Computed values

crystal; space group; method; result
AuCl; I41/amd; hybrid DFT (HSE06); "unit cell volume (Z = 8) 460.5 Å³; volume per atom 28.78 Å³"
Tl2BaCr2O8; R-3m; DFT (r2SCAN); unit cell volume (hexagonal axes, 39 atoms) 637.7 Å³